With DFT-r2SCAN, we obtain for rhombohedral Ca₄O₁₂Pt₃Ti (R3̄) a shear modulus G of 52 GPa and a modulus of elasticity in tension of 141 GPa.
With DFT-r2SCAN, we obtain for the 119Sn Mössbauer resonance in orthorhombic AcPtSn₂ (Cmcm) a mean IS (vs. CaSnO₃ or SnO₂) of 1.80 mm/s.
With DFT-r2SCAN, we obtain for hexagonal Au₃YZn₂ (P6₃/mmc) an absorptive part ε2 of the interband dielectric function averaged from 800 to 2500 nm of 44.
With HSE12s, we obtain for A15 AuTa₃ (+0.5% uniaxial strain along [001]) a lowest optical phonon frequency at Γ (imaginary shown as negative) of 78.87 cm⁻¹.
Calculations on a La dopant on a Hg site in tetragonal CdHg₃S₄ (I4̄2m) (site 4d at 0 0.5 0.25) with DFT-HSE06 yield a (+1/0) CTL above the VBM of 0.82 eV and a (+1/0) CTL below the CBM of 0.00 eV.
Calculations on orthorhombic EuIO₂Sb (Cmcm) with DFT-r2SCAN yield a Eu-site μ_spin magnitude (incl. SOC) of 6.72 Bohr magnetons and a net spin moment μS from a spin-orbit calculation of 6.98 μB per formula unit.
With r2SCAN+U, we obtain for monoclinic MnNa₂Ni₂O₆ (C2/m) a Ni–O nearest-neighbor distance of 1.88 Å, a Mn–O nearest-neighbor distance of 1.90 Å and a Na–O nearest-neighbor distance of 2.32 Å.
Calculations on orthorhombic BeCrCsSe₃ (Cmcm) (at 300 K) with r2SCAN+rVV10 yield a median free path of the heat carriers of 14 nm, a median vg (heat carriers) of 1.9 km s⁻¹ and a thermal-conductivity-weighted median phonon lifetime of 8.3 ps.
Calculations on the tetragonal LaN₄PZn₂ (101) surface (I4̄2m) (terminated by a half-occupied layer of La over N, from the bulk band edges) with DFT-r2SCAN yield an E_vac − E_VBM of 2.95 eV.
Calculations on amorphous Ta20Te80 oxide with r2SCAN+rVV10 (remark: a learned potential made the glass; this method failed its lab check; its conductivities tend to be low) yield a thermal conductivity (Allen-Feldman, 600 K) of 0.618 W/m·K.
With DFT-r2SCAN, we obtain for tetragonal As₄CdMgSi₂ (I4̄) a ρ_calc of 4.324 g/cc, a mean NN distance of 2.430 Å, a lattice parameter a of 5.912 Å, a c-axis lattice parameter of 10.83 Å, a mean bond length at the Mg site for 4-fold coordination of 2.606 Å and a mean bond length at the Cd site for 4-fold coordination of 2.656 Å.
Calculations on trigonal C₉GdHf₁₆N₃₆Ta (P3) with DFT-r2SCAN yield an atomic volume of 12.4 Å^3/atom.